Computed values

formula & symmetry & theory & longitudinal modulus used as AMSET input [GPa] \\
\hline
Mg1 O2 Zn1 & P3m1, No. 156 & strained cells' stresses (r2SCAN) & 198 \\
Mg2HgS3 & Fdd2 & strained cells' stresses (r2SCAN+rVV10) & 85 \\
Cd3Se2S & Cc & strained cells' stresses (r2SCAN) & 75 \\